Calculated properties

[PBEsol+DMFT] MoRu [Pmma]: electronic heat capacity coefficient γ = 6.622 mJ/(mol K²)
[r²SCAN] solid PtSn2: volume change on forming from the elements = -3.36 %, heat of formation = -151.2 kJ/mol, energy above competing phases = -6.9 kJ/mol